DFT results

| Compound | Symmetry | System | Method | Remark | Formation energy [eV/atom] |
|---|---|---|---|---|---|
| Hf3Zr3PtPd | R3 | 1/1 SL | DFT-LDA | doubtful: it includes the strain energy of another functional's geometry | -0.44 |
| LaPt2Ga | R-3m | - | r2SCAN+SOC | - | -1.04 |
| Fe4Co2MnNi | Pmmm | 1/1 SL | GGA-PBEsol | doubtful | 0.02 |
| Hf2ZrNi3PdAs4 | Pm | - | r²SCAN | - | -0.82 |
| NaSnMoF6 | P-31c | - | r2SCAN+U | - | -2.69 |
| Ni7GaGe2 | I4/mmm | - | r²SCAN | - | -0.19 |
| Cs2Cu3SnF12 | P2_1/c | - | r²SCAN | - | -2.43 |
| NiCr3O6 | R3 | - | r2SCAN+U | - | -2.03 |
| AcNpO5 | Immm | - | r²SCAN | - | -3.09 |
| W2ZnO4 | Fd-3m | - | GGA-PBEsol | - | -1.30 |